## Al₉Cu₂ (P2₁/c, no. 14)
GGA-PBEsol results
volume of the unit cell: 343.5 Å³
number of atoms in the cell: 22

## NaRbGe₂O₅ (P2₁/c, no. 14)
HSE results
unit-cell volume (Z = 4): 600.1 Å³
volume per atom: 16.67 Å³

## AlNi₃CuTi (Amm2, no. 38)
r²SCAN results
unit cell volume: 143.5 Å³
number of formula units Z: 2

## CdCo₃N (Pm3̄m, no. 221)
r²SCAN results
volume of the unit cell (5 atoms): 55.75 Å³

## Ta₂PdS₄TeSe (Cm, no. 8)
r²SCAN+D3(BJ) results
conventional cell volume (Z = 2): 380.3 Å³
volume per atom: 21.13 Å³

## In₃PTe₂ (R3m, no. 160)
r²SCAN results
volume of the unit cell (hexagonal axes): 601.9 Å³
number of formula units Z: 3

## Ni4PdCuSn2 (R-3m)
GGA-PBE results
unit-cell volume (hexagonal axes, Z = 3): 332.3 Å³

## YAlO₃ (yttrium orthoaluminate) (R3̄c, no. 167)
GGA-PBE results
cell volume V (hexagonal axes): 312.0 Å³
number of atoms in the cell: 30

## IrRuTi₂ (P4/mmm, no. 123)
r²SCAN results
cell volume V: 58.56 Å³
number of formula units Z: 1

## ScZnKTe₃ (Cmcm, no. 63)
r²SCAN+rVV10 results
unit-cell volume (Z = 4): 728.9 Å³

## Cu₂LaNaSb₂ (P6̄m2, no. 187)
r²SCAN results
volume of the conventional unit cell (Z = 1): 149.8 Å³

## CaAg2SiS3Se (P1)
r²SCAN results
conventional cell volume (8 atoms): 177.3 Å³
volume per atom: 22.16 Å³

## ThHfCN₄ (Cmcm, no. 63)
r²SCAN results
unit cell volume (Z = 4): 381.4 Å³

## CdSiPAs (Cc)
r²SCAN results
unit cell volume (Z = 4): 360.8 Å³

## Ag₂Ba₂SO₃ (Fmmm, no. 69)
GGA-PBEsol results
volume of the unit cell (Z = 4): 599.3 Å³

## SnGe₂Se₃ (I4/mmm, no. 139)
GGA-PBEsol results
unit cell volume: 278.7 Å³
number of atoms in the cell: 12